Simulation summary

vdW-DF3-opt2 run on AgIBr (P-1) finished: cell volume V = 182.0 Å³, number of atoms in the cell = 6
DFT (r2SCAN) run on MgTi6N3 (R-3m) finished: volume of the conventional unit cell (hexagonal axes) = 396.0 Å³, number of atoms in the cell = 30, volume per atom = 13.20 Å³
r²SCAN+D4 run on P3O4F5 (P1) finished: volume of the conventional unit cell (12 atoms) = 171.0 Å³
DFT (r2SCAN) run on Li2MgPb (Fm-3m) finished: volume of the unit cell = 309.1 Å³, number of formula units Z = 4
r²SCAN+rVV10 run on CoNbO4 (I41md) finished: unit cell volume = 243.4 Å³, number of atoms in the cell = 24
DFT (r2SCAN) run on Sr2CeHfO6 (P21/c) finished: unit cell volume = 295.8 Å³, number of atoms in the cell = 20
rev-vdW-DF2 run on GeI4 (I-42m) finished: cell volume = 431.2 Å³, number of atoms in the cell = 10
DFT (r2SCAN) run on BaCaPd2Al4 (Amm2) finished: cell volume = 362.7 Å³, number of atoms in the cell = 16